DFT results

Sr6N2Te3 (I4/mmm), at 300 K / r2SCAN+rVV10 / phonon thermal conductivity in the a direction inside one 100 nm grain: 2.2 W m⁻¹ K⁻¹ / lattice contribution to the thermal conductivity along b within one grain of size 100 nm: 2.2 W m⁻¹ K⁻¹ / intragrain lattice thermal conductivity along c for a grain size of 100 nm: 0.84 W m⁻¹ K⁻¹
ZrNF (P21/c), at 600 K / r²SCAN / phonon thermal conductivity in the a direction inside one 100 nm grain: 2.0 W m⁻¹ K⁻¹ / lattice contribution to the thermal conductivity along b within one grain of size 100 nm: 4.0 W m⁻¹ K⁻¹ / intragrain lattice thermal conductivity along c for a grain size of 100 nm: 4.9 W m⁻¹ K⁻¹
BaAu2GeSe2S2 (C2), T/K = 300 / r2SCAN+rVV10 / phonon thermal conductivity in the a direction inside one 100 nm grain: 1.0 W m⁻¹ K⁻¹ / lattice contribution to the thermal conductivity along b within one grain of size 100 nm: 0.43 W m⁻¹ K⁻¹ / intragrain lattice thermal conductivity along c for a grain size of 100 nm: 1.4 W m⁻¹ K⁻¹
ZrGeTeSe3 (Cmc2_1), T/K = 600 / r2SCAN+rVV10 / phonon thermal conductivity in the a direction inside one 100 nm grain: 3.7 W m⁻¹ K⁻¹ / lattice contribution to the thermal conductivity along b within one grain of size 100 nm: 0.37 W m⁻¹ K⁻¹ / intragrain lattice thermal conductivity along c for a grain size of 100 nm: 1.1 W m⁻¹ K⁻¹
CaTi2SnO6 (Amm2), T/K = 300 / r²SCAN / phonon thermal conductivity in the a direction inside one 100 nm grain: 5.4 W m⁻¹ K⁻¹ / lattice contribution to the thermal conductivity along b within one grain of size 100 nm: 4.0 W m⁻¹ K⁻¹ / intragrain lattice thermal conductivity along c for a grain size of 100 nm: 2.4 W m⁻¹ K⁻¹
K2MnS2 (Ibam), at 300 K / r2SCAN+rVV10 / phonon thermal conductivity in the a direction inside one 100 nm grain: 1.4 W m⁻¹ K⁻¹ / lattice contribution to the thermal conductivity along b within one grain of size 100 nm: 0.91 W m⁻¹ K⁻¹ / intragrain lattice thermal conductivity along c for a grain size of 100 nm: 2.4 W m⁻¹ K⁻¹
CaBi2MnO6 (R3), T/K = 300 / r2SCAN+U / phonon thermal conductivity in the a direction inside one 100 nm grain: 1.6 W m⁻¹ K⁻¹ / lattice contribution to the thermal conductivity along b within one grain of size 100 nm: 1.6 W m⁻¹ K⁻¹ / intragrain lattice thermal conductivity along c for a grain size of 100 nm: 1.3 W m⁻¹ K⁻¹
SrCu2GeSe4 (Ama2), T/K = 300 / r²SCAN / phonon thermal conductivity in the a direction inside one 100 nm grain: 1.1 W m⁻¹ K⁻¹ / lattice contribution to the thermal conductivity along b within one grain of size 100 nm: 0.77 W m⁻¹ K⁻¹ / intragrain lattice thermal conductivity along c for a grain size of 100 nm: 0.99 W m⁻¹ K⁻¹
strontium metaborate (P2_1/c), T/K = 600 / r²SCAN / phonon thermal conductivity in the a direction inside one 100 nm grain: 2.5 W m⁻¹ K⁻¹ / lattice contribution to the thermal conductivity along b within one grain of size 100 nm: 4.2 W m⁻¹ K⁻¹ / intragrain lattice thermal conductivity along c for a grain size of 100 nm: 4.9 W m⁻¹ K⁻¹
lithium peroxide (Pnma), T/K = 300 / r²SCAN / phonon thermal conductivity in the a direction inside one 100 nm grain: 5.2 W m⁻¹ K⁻¹ / lattice contribution to the thermal conductivity along b within one grain of size 100 nm: 8.3 W m⁻¹ K⁻¹ / intragrain lattice thermal conductivity along c for a grain size of 100 nm: 5.1 W m⁻¹ K⁻¹
Ba3MgSb2O9 (P-3m1), T/K = 600 / r²SCAN / phonon thermal conductivity in the a direction inside one 100 nm grain: 2.4 W m⁻¹ K⁻¹ / lattice contribution to the thermal conductivity along b within one grain of size 100 nm: 2.4 W m⁻¹ K⁻¹ / intragrain lattice thermal conductivity along c for a grain size of 100 nm: 2.1 W m⁻¹ K⁻¹
bismuth tetratitanate (C2/c), T/K = 300 / r²SCAN / phonon thermal conductivity in the a direction inside one 100 nm grain: 2.1 W m⁻¹ K⁻¹ / lattice contribution to the thermal conductivity along b within one grain of size 100 nm: 2.8 W m⁻¹ K⁻¹ / intragrain lattice thermal conductivity along c for a grain size of 100 nm: 1.8 W m⁻¹ K⁻¹
cadmium manganite (I4_1/amd), T/K = 600 / r2SCAN+U / phonon thermal conductivity in the a direction inside one 100 nm grain: 4.7 W m⁻¹ K⁻¹ / lattice contribution to the thermal conductivity along b within one grain of size 100 nm: 4.7 W m⁻¹ K⁻¹ / intragrain lattice thermal conductivity along c for a grain size of 100 nm: 2.0 W m⁻¹ K⁻¹
ZnCoSi2O6 (C2/c), at 300 K / r2SCAN+U / phonon thermal conductivity in the a direction inside one 100 nm grain: 3.1 W m⁻¹ K⁻¹ / lattice contribution to the thermal conductivity along b within one grain of size 100 nm: 2.7 W m⁻¹ K⁻¹ / intragrain lattice thermal conductivity along c for a grain size of 100 nm: 6.2 W m⁻¹ K⁻¹
Nd2Ta2O7Cl2 (C2/m), T/K = 600 / r²SCAN / phonon thermal conductivity in the a direction inside one 100 nm grain: 1.9 W m⁻¹ K⁻¹ / lattice contribution to the thermal conductivity along b within one grain of size 100 nm: 4.8 W m⁻¹ K⁻¹ / intragrain lattice thermal conductivity along c for a grain size of 100 nm: 1.9 W m⁻¹ K⁻¹
ScGaAl2O6 (C2/c), T/K = 600 / r²SCAN / phonon thermal conductivity in the a direction inside one 100 nm grain: 3.0 W m⁻¹ K⁻¹ / lattice contribution to the thermal conductivity along b within one grain of size 100 nm: 3.0 W m⁻¹ K⁻¹ / intragrain lattice thermal conductivity along c for a grain size of 100 nm: 4.7 W m⁻¹ K⁻¹
BaYAgTe3 (Cmcm), T/K = 300 / r2SCAN+rVV10 / phonon thermal conductivity in the a direction inside one 100 nm grain: 1.5 W m⁻¹ K⁻¹ / lattice contribution to the thermal conductivity along b within one grain of size 100 nm: 0.62 W m⁻¹ K⁻¹ / intragrain lattice thermal conductivity along c for a grain size of 100 nm: 1.1 W m⁻¹ K⁻¹
BaVO2(PO4) (P2_1/c), T/K = 300 / r²SCAN / phonon thermal conductivity in the a direction inside one 100 nm grain: 1.0 W m⁻¹ K⁻¹ / lattice contribution to the thermal conductivity along b within one grain of size 100 nm: 1.5 W m⁻¹ K⁻¹ / intragrain lattice thermal conductivity along c for a grain size of 100 nm: 1.6 W m⁻¹ K⁻¹
Ge3O4 (P4_2/mbc), T/K = 300 / r²SCAN / phonon thermal conductivity in the a direction inside one 100 nm grain: 3.9 W m⁻¹ K⁻¹ / lattice contribution to the thermal conductivity along b within one grain of size 100 nm: 3.9 W m⁻¹ K⁻¹ / intragrain lattice thermal conductivity along c for a grain size of 100 nm: 8.2 W m⁻¹ K⁻¹
Na14Cd2O9 (P-3), T/K = 300 / r²SCAN / phonon thermal conductivity in the a direction inside one 100 nm grain: 1.9 W m⁻¹ K⁻¹ / lattice contribution to the thermal conductivity along b within one grain of size 100 nm: 1.9 W m⁻¹ K⁻¹ / intragrain lattice thermal conductivity along c for a grain size of 100 nm: 1.8 W m⁻¹ K⁻¹
ordered Hg0.5Cd0.5Se (P3m1), T/K = 300 / r2SCAN+rVV10 / phonon thermal conductivity in the a direction inside one 100 nm grain: 0.80 W m⁻¹ K⁻¹ / lattice contribution to the thermal conductivity along b within one grain of size 100 nm: 0.80 W m⁻¹ K⁻¹ / intragrain lattice thermal conductivity along c for a grain size of 100 nm: 0.53 W m⁻¹ K⁻¹
Ba2Sc2O5 (Pnma), T/K = 300 / r²SCAN / phonon thermal conductivity in the a direction inside one 100 nm grain: 2.5 W m⁻¹ K⁻¹ / lattice contribution to the thermal conductivity along b within one grain of size 100 nm: 1.7 W m⁻¹ K⁻¹ / intragrain lattice thermal conductivity along c for a grain size of 100 nm: 2.0 W m⁻¹ K⁻¹
Al2SeS2 (I4_1md), T/K = 600 / r2SCAN+rVV10 / phonon thermal conductivity in the a direction inside one 100 nm grain: 1.6 W m⁻¹ K⁻¹ / lattice contribution to the thermal conductivity along b within one grain of size 100 nm: 1.6 W m⁻¹ K⁻¹ / intragrain lattice thermal conductivity along c for a grain size of 100 nm: 1.5 W m⁻¹ K⁻¹
Rb2AgVS4 (Fddd), at 300 K / r2SCAN+rVV10 / phonon thermal conductivity in the a direction inside one 100 nm grain: 0.52 W m⁻¹ K⁻¹ / lattice contribution to the thermal conductivity along b within one grain of size 100 nm: 0.35 W m⁻¹ K⁻¹ / intragrain lattice thermal conductivity along c for a grain size of 100 nm: 0.34 W m⁻¹ K⁻¹